HSE06 with spin–orbit coupling predicts that electrons as charge carriers in Al6C3N2 in #166 has a highest power factor over relaxation time (300 K) of 15 ×10¹⁰ W/(m K² s), a highest power factor over relaxation time (600 K) of 28 ×10¹⁰ W/(m K² s) and a highest power factor over relaxation time (900 K) of 40 ×10¹⁰ W/(m K² s).
r2SCAN with spin–orbit coupling predicts that electrons as charge carriers in double perovskite Na2LiAlH6 has a highest power factor over relaxation time (300 K) of 25 ×10¹⁰ W/(m K² s), a highest power factor over relaxation time (600 K) of 79 ×10¹⁰ W/(m K² s) and a highest power factor over relaxation time (900 K) of 130 ×10¹⁰ W/(m K² s).
r2SCAN with spin–orbit coupling predicts that holes in YScO2S in P4mm has a highest power factor over relaxation time (300 K) of 34 ×10¹⁰ W/(m K² s), a highest power factor over relaxation time (600 K) of 77 ×10¹⁰ W/(m K² s) and a highest power factor over relaxation time (900 K) of 100 ×10¹⁰ W/(m K² s).
r2SCAN with spin–orbit coupling gives holes in Ge3As2P in #12 (remark: The undoped crystal's own electrons and holes change the coefficient by 10 μV/K or more up to 10¹⁸ per cm³ at 600 K and up to 10¹⁹ at 900 K, and the second set's often at heavier doping and lower temperature too. Those values hang on the gap, and on giving electrons and holes the same relaxation time. r2SCAN usually makes a gap too narrow. HSE06 gives these bands a gap of 0.98 eV) a highest power factor over relaxation time (300 K) of 7.3 ×10¹⁰ W/(m K² s), a highest power factor over relaxation time (600 K) of 16 ×10¹⁰ W/(m K² s) and a highest power factor over relaxation time (900 K) of 22 ×10¹⁰ W/(m K² s).
r2SCAN with spin–orbit coupling gives holes in Rb2Pt3S4 in #69 a highest power factor over relaxation time (300 K) of 6.9 ×10¹⁰ W/(m K² s), a highest power factor over relaxation time (600 K) of 12 ×10¹⁰ W/(m K² s) and a highest power factor over relaxation time (900 K) of 13 ×10¹⁰ W/(m K² s).
HSE06 with spin–orbit coupling gives electrons in BiTeSe in C2/m a highest power factor over relaxation time (with a coefficient of at least 100 microvolt per K, 300 K) of 2.0 ×10¹⁰ W/(m K² s).
HSE06 with spin–orbit coupling predicts that electrons as charge carriers in ordered Sr0.2Ca0.8Te in #139 has a highest power factor over relaxation time (300 K) of 9.8 ×10¹⁰ W/(m K² s), a highest power factor over relaxation time (600 K) of 24 ×10¹⁰ W/(m K² s) and a highest power factor over relaxation time (900 K) of 44 ×10¹⁰ W/(m K² s).
HSE06 with spin–orbit coupling predicts that electrons in CdSiP2 in I-42d has a highest power factor over relaxation time (300 K) of 7.9 ×10¹⁰ W/(m K² s), a highest power factor over relaxation time (600 K) of 25 ×10¹⁰ W/(m K² s) and a highest power factor over relaxation time (900 K) of 50 ×10¹⁰ W/(m K² s).